First-principles data

Within rev-vdW-DF2, Hf2TiSnS8 (P2/m) is found to have a volume of the unit cell (12 atoms) of 259.6 Å³.
Within r²SCAN+rVV10, Sn2SiSe4 (Cm, #8) is found to have a volume of the unit cell (14 atoms) of 412.7 Å³ and a volume per atom of 29.48 Å³.
Sc6Zn4CdSi (Cmmm) was studied in PBEsol, where its volume of the unit cell equals 439.2 Å³ and its number of atoms in the cell equals 24.
Within HSE06, AlB2-type LuB2 (P6/mmm) is found to have a volume of the unit cell of 33.63 Å³ and a number of formula units Z of 1.
Rb2NaLiBr4 (P4mm, #99) was studied in PET-MAD-S 1.6 (machine-learned potential), where its volume of the unit cell equals 270.7 Å³ and its number of formula units Z equals 1.
LiMgGaAlPbBi (Pm, #6) was studied in r2SCAN, where its volume of the unit cell equals 1742 Å³ and its number of atoms in the cell equals 72.
Within r²SCAN+rVV10, YMnB (P4/nmm, #129) is found to have a volume of the unit cell (6 atoms) of 99.42 Å³ and a volume per atom of 16.57 Å³.
Within r2SCAN, Zr2ScRh3 (Immm, #71) is found to have a volume of the unit cell (12 atoms) of 211.3 Å³.
Cs3Tl4Ca2Cl11 (Imm2, #44) was studied in r²SCAN+rVV10, where its volume of the unit cell equals 1332 Å³, its number of atoms in the cell equals 40 and its volume per atom equals 33.30 Å³.
Within PBEsol, FeCoSi (P3m1, #156) is found to have a volume of the unit cell (Z = 2) of 63.43 Å³.
RbBe2BO3F2 (R32) was studied in PBEsol, where its volume of the unit cell (hexagonal axes) equals 339.4 Å³ and its number of formula units Z equals 3.
tin(IV) oxide (I41/amd, #141) was studied in rigid-ion Morse (force field), where its volume of the unit cell equals 347.7 Å³ and its number of formula units Z equals 4.
Within PET-MAD-S 1.6 (machine-learned potential), NbTaSi2 (Amm2, #38) (remark: doubtful: it relaxed to a cell whose proportions differ from the given one's by over 8%) is found to have a volume of the unit cell of 127.9 Å³, a number of atoms in the cell of 8 and a volume per atom of 15.99 Å³.
rock-salt tantalum(III) nitride was studied in r2SCAN, where its volume of the unit cell equals 85.42 Å³ and its number of formula units Z equals 4.
K2Ca2Si2O7 (P-31m) was studied in r2SCAN, where its volume of the unit cell (Z = 1) equals 174.7 Å³.
GaAl2BP4 (P3m1, #156) was studied in PBEsol, where its volume of the unit cell equals 144.7 Å³ and its number of formula units Z equals 1.